DFT results

ν-samarium borate, point defect Zr(Sm), site multiplicity 2, Wyckoff letter i, coordinates 0.44, 0.22, 0.81
functional: r²SCAN with HSE06 band edges
0–0 transition energy for hole capture starting from charge state 0: 4.99 eV
average phonon energy for hole capture in charge state 0: 81 meV
vertical emission energy for radiative hole capture by the 0 state: 3.87 eV

tetragonal Al3AgAs2Te2 in P-4m2, no. 115, point defect Ni(Al), Wyckoff position 1d (0, 0, 0.5)
functional: r²SCAN+rVV10 with HSE06 band edges
remark: further charges may be stable
0–0 transition energy for hole capture starting from charge state -2: 1.15 eV
Franck–Condon relaxation energy on hole trapping by the -2 charge state: 0.16 eV
average phonon energy for hole capture in charge state -2: 25 meV
lower limit on the Huang–Rhys factor for hole capture by a center of charge -2: 6.6
classical nonradiative hole-trapping barrier (defect charge -2 before capture): 1.52 eV
vertical emission energy for radiative hole capture by the -2 state: 0.99 eV

tetragonal Sn8Ba13Si6As22 in I-42m, no. 121, point defect V(Si), Wyckoff position 4d (0, 0.5, 0.25)
functional: r²SCAN+rVV10 with HSE06 band edges
remark: further charges may be stable
zero-phonon line energy E_ZPL for capture of an electron by the defect with charge -1: 0.72 eV

triclinic TiCa4N4 in P-1, no. 2, point defect O(N), site multiplicity 2, Wyckoff letter i, coordinates 0.12, 0.17, 0.57
functional: r²SCAN with HSE06 band edges
0–0 transition energy for hole capture starting from charge state 0: 2.24 eV
Franck–Condon relaxation energy on hole trapping by the 0 charge state: 0.61 eV
average phonon energy for hole capture in charge state 0: 48 meV
lower limit on the Huang–Rhys factor for hole capture by a center of charge 0: 12.6
vertical emission energy for radiative hole capture by the 0 state: 1.63 eV